First-principles data

According to PBEsol+DMFT at 600 K with U = 6.7 eV and a fixed double counting, Co3NiCu6 (R3m, no. 160) (u: 6.7, double counting: fixed, bands: pbesol, kelvin: 600) has a magnetic ions' share of the states at the poorer edge of the gap by DMFT, taken as 0 if there is no gap or a wide band sets it of 0.00 %. According to r2SCAN+DMFT at 600 K, Ag4Cu5O10 (P-1, no. 2) (double counting: following, bands: r2scan, kelvin: 600) has a magnetic ions' share of the states at the poorer edge of the gap by DMFT, taken as 0 if there is no gap or a wide band sets it of 0.00 %. At the PBEsol+DMFT at 600 K with a fixed double counting level, VMn2 (I4/mmm) (double counting: fixed, bands: pbesol, kelvin: 600) shows a magnetic ions' share of the states at the poorer edge of the gap by DMFT, taken as 0 if there is no gap or a wide band sets it of 0.00 %. According to r2SCAN+DMFT at 600 K with a fixed double counting, Li8LuScTi4Te13 (P3m1, no. 156) has a magnetic ions' share of the states at the poorer edge of the gap by DMFT, taken as 0 if there is no gap or a wide band sets it of 0.00 %. At the PBEsol+DMFT at 600 K with a fixed double counting level, CaYCo2N2 (P-4m2, no. 115) (double counting: fixed, bands: pbesol, kelvin: 600) shows a magnetic ions' share of the states at the poorer edge of the gap by DMFT, taken as 0 if there is no gap or a wide band sets it of 0.00 %. According to r2SCAN+DMFT at 600 K with a fixed double counting, MoFe (R-3m, no. 166) (double counting: fixed, bands: r2scan, kelvin: 600) has a magnetic ions' share of the states at the poorer edge of the gap by DMFT, taken as 0 if there is no gap or a wide band sets it of 0.00 %. According to PBEsol+DMFT at 600 K with a fixed double counting, Sr2NiRh2 (P-3m1, no. 164) (double counting: fixed, bands: pbesol, kelvin: 600) has a magnetic ions' share of the states at the poorer edge of the gap by DMFT, taken as 0 if there is no gap or a wide band sets it of 0.00 %. At the PBEsol+DMFT at 600 K with a fixed double counting level, Mn12Fe17 (I-43m, no. 217) shows a magnetic ions' share of the states at the poorer edge of the gap by DMFT, taken as 0 if there is no gap or a wide band sets it of 0.00 % and a mean lasting moment of the Mn atoms by DMFT of 0.86 μB. At the r2SCAN+DMFT at 600 K with a fixed double counting level, K7Ti7SbTe13 (R3, no. 146) (double counting: fixed, bands: r2scan, kelvin: 600) shows a magnetic ions' share of the states at the poorer edge of the gap by DMFT, taken as 0 if there is no gap or a wide band sets it of 0.00 %. At the PBEsol+DMFT at 600 K level, Ruddlesden-Popper Sr2MnO4 shows a magnetic ions' share of the states at the poorer edge of the gap by DMFT, taken as 0 if there is no gap or a wide band sets it of 59 %. At the PBEsol+DMFT at 600 K level, HoCu2O4 (C2/c) (double counting: following, kelvin: 600) (remark: 4f levels left out) shows a magnetic ions' share of the states at the poorer edge of the gap by DMFT, taken as 0 if there is no gap or a wide band sets it of 0.00 %. At the PBEsol+DMFT at 600 K with a fixed double counting level, Fe4TlSb12 (Im-3) (double counting: fixed, kelvin: 600) shows a magnetic ions' share of the states at the poorer edge of the gap by DMFT, taken as 0 if there is no gap or a wide band sets it of 0.00 %. At the PBEsol+DMFT at 600 K with a fixed double counting level, ThFe2B2 (Fddd, no. 70) (double counting: fixed, bands: pbesol, kelvin: 600) shows a magnetic ions' share of the states at the poorer edge of the gap by DMFT, taken as 0 if there is no gap or a wide band sets it of 0.00 %. At the r2SCAN+DMFT at 600 K with J = 0.9 eV level, BaRu2O6 (P-31m, no. 162) (j: 0.9, double counting: following, kelvin: 600) shows a magnetic ions' share of the states at the poorer edge of the gap by DMFT, taken as 0 if there is no gap or a wide band sets it of 48 %. According to r2SCAN+DMFT at 600 K with J = 0.55 eV and a fixed double counting, MAX-phase Mn2GaC (j: 0.55, double counting: fixed, bands: r2scan, kelvin: 600) has a magnetic ions' share of the states at the poorer edge of the gap by DMFT, taken as 0 if there is no gap or a wide band sets it of 0.00 %. According to PBEsol+DMFT at 600 K with J = 1 eV and a fixed double counting, ScTiMn3Ge (P63mc) (j: 1.0, double counting: fixed, bands: pbesol, kelvin: 600) has a magnetic ions' share of the states at the poorer edge of the gap by DMFT, taken as 0 if there is no gap or a wide band sets it of 0.00 %. According to r2SCAN+DMFT at 600 K with a fixed double counting, NdCo2Ga5 (Immm, no. 71) (remark: 4f levels left out) has a magnetic ions' share of the states at the poorer edge of the gap by DMFT, taken as 0 if there is no gap or a wide band sets it of 0.00 %. According to PBEsol+DMFT at 600 K with a fixed double counting, NbNiC (Pmma, no. 51) (double counting: fixed, bands: pbesol, kelvin: 600) has a magnetic ions' share of the states at the poorer edge of the gap by DMFT, taken as 0 if there is no gap or a wide band sets it of 0.00 %. According to r2SCAN+DMFT at 600 K with a fixed double counting, hexagonal Fe3Sn has a magnetic ions' share of the states at the poorer edge of the gap by DMFT, taken as 0 if there is no gap or a wide band sets it of 0.00 % and a mean lasting moment of the Fe atoms by DMFT of 1.80 μB. According to PBEsol+DMFT at 600 K with a fixed double counting, Ca5Pd3N5 (P4/mmm, no. 123) (double counting: fixed, bands: pbesol, kelvin: 600) has a magnetic ions' share of the states at the poorer edge of the gap by DMFT, taken as 0 if there is no gap or a wide band sets it of 0.00 %. According to PBEsol+DMFT at 600 K with a fixed double counting, ScCo2In (Fm-3m, no. 225) (double counting: fixed, bands: pbesol, kelvin: 600) has a magnetic ions' share of the states at the poorer edge of the gap by DMFT, taken as 0 if there is no gap or a wide band sets it of 0.00 %. At the r2SCAN+DMFT at 600 K level, CuMnS4 (P2_1/c, no. 14) (double counting: following, bands: r2scan, kelvin: 600) shows a magnetic ions' share of the states at the poorer edge of the gap by DMFT, taken as 0 if there is no gap or a wide band sets it of 0.00 %. At the r2SCAN+DMFT at 600 K with a fixed double counting level, TiMnB4 (Pbam, no. 55) (double counting: fixed, bands: r2scan, kelvin: 600) shows a magnetic ions' share of the states at the poorer edge of the gap by DMFT, taken as 0 if there is no gap or a wide band sets it of 0.00 %. At the r2SCAN+DMFT at 600 K with a fixed double counting level, MoMnC (P2/m, no. 10) shows a magnetic ions' share of the states at the poorer edge of the gap by DMFT, taken as 0 if there is no gap or a wide band sets it of 0.00 %. At the r2SCAN+DMFT at 600 K with a fixed double counting level, Mn9Co4Po3 (Cmmm, no. 65) (double counting: fixed, kelvin: 600) shows a magnetic ions' share of the states at the poorer edge of the gap by DMFT, taken as 0 if there is no gap or a wide band sets it of 0.00 %. According to PBEsol+DMFT at 600 K with a fixed double counting, Ta2Co3Si (Cmcm) has a magnetic ions' share of the states at the poorer edge of the gap by DMFT, taken as 0 if there is no gap or a wide band sets it of 0.00 %. At the PBEsol+DMFT at 600 K level, Ruddlesden-Popper Ca3Ru2O7 shows a magnetic ions' share of the states at the poorer edge of the gap by DMFT, taken as 0 if there is no gap or a wide band sets it of 0.00 %. At the r2SCAN+DMFT at 600 K with a fixed double counting level, Co2ZrAl (Fm-3m) shows a magnetic ions' share of the states at the poorer edge of the gap by DMFT, taken as 0 if there is no gap or a wide band sets it of 0.00 %. According to r2SCAN+DMFT at 600 K with a fixed double counting, TaWMn3Si (P6_3mc, no. 186) (double counting: fixed, bands: r2scan, kelvin: 600) has a magnetic ions' share of the states at the poorer edge of the gap by DMFT, taken as 0 if there is no gap or a wide band sets it of 0.00 %. According to PBEsol+DMFT at 600 K with a fixed double counting, MnCoAl5 (P4/mmm, no. 123) has a magnetic ions' share of the states at the poorer edge of the gap by DMFT, taken as 0 if there is no gap or a wide band sets it of 0.00 %. According to PBEsol+DMFT at 600 K with a fixed double counting, Mn5FeCo6 (Cmmm, no. 65) has a magnetic ions' share of the states at the poorer edge of the gap by DMFT, taken as 0 if there is no gap or a wide band sets it of 0.00 %. At the PBEsol+DMFT at 600 K with U = 6.3 eV and a fixed double counting level, CoPd (P4/mmm, no. 123) (u: 6.3, double counting: fixed, kelvin: 600) shows a magnetic ions' share of the states at the poorer edge of the gap by DMFT, taken as 0 if there is no gap or a wide band sets it of 0.00 %.